1. coloradoite (HgTe): DFT-r2SCAN volume of the unit cell 284.6 Å³, number of formula units Z 4
2. B20 CoGe (P213, no. 198): MACE-MPA-0 (machine-learned potential) volume of the unit cell (Z = 4) 99.14 Å³
3. Sr2Pt3Zn (R-3m): TM volume of the unit cell (hexagonal axes, Z = 3) 351.2 Å³, volume per atom 19.51 Å³
4. tetragonal TiW7PdBi (P4/nmm, no. 129): DFT-r2SCAN volume of the unit cell 346.4 Å³, number of formula units Z 2, volume per atom 17.32 Å³
5. monoclinic Sb2Se3 (P21/m, no. 11): DFT (LDA) (remark: doubtful: it relaxed to a cell whose proportions differ from the given one's by over 8%) volume of the unit cell (10 atoms) 268.4 Å³
6. rhombohedral GaAlO3 (R3c, no. 161): DFT (LDA) volume of the unit cell (hexagonal axes, Z = 6) 267.1 Å³, volume per atom 8.905 Å³
7. cubic AuPbSb (F-43m, no. 216): DFT-PBEsol volume of the unit cell (12 atoms) 318.9 Å³
8. monoclinic Mg4ZnCdO6 (C2, no. 5): MACE-MPA-0 (machine-learned potential) volume of the unit cell 250.3 Å³, number of atoms in the cell 24
9. rhombohedral Ca3Ga2O6 (R-3c, no. 167): DFT-r2SCAN volume of the unit cell (hexagonal axes) 904.9 Å³, number of atoms in the cell 66
10. rhombohedral SrGeTe2 (R-3m, no. 166): DFT-r2SCAN volume of the unit cell (hexagonal axes) 388.7 Å³, number of atoms in the cell 12, volume per atom 32.39 Å³
11. trigonal LuF3 (P-3m1, no. 164): DFT-r2SCAN volume of the unit cell (4 atoms) 55.26 Å³, volume per atom 13.81 Å³
12. YAuAgAl (Imm2): DFT-PBEsol volume of the unit cell (Z = 2) 152.4 Å³
13. monoclinic Hf2Zr2Se3STe4 (Cm, no. 8): r2SCAN+D3(BJ) volume of the unit cell 661.9 Å³, number of atoms in the cell 24
14. Cd3HgS2Se2 (Cm): DFT-r2SCAN volume of the unit cell 437.3 Å³, number of atoms in the cell 16
15. Ba(OH)F (Imm2): r2SCAN+rVV10 volume of the unit cell (8 atoms) 127.3 Å³
16. Sr3Lu2Ag2O5Se2 (I4/mmm): DFT-r2SCAN volume of the unit cell 511.8 Å³, number of atoms in the cell 28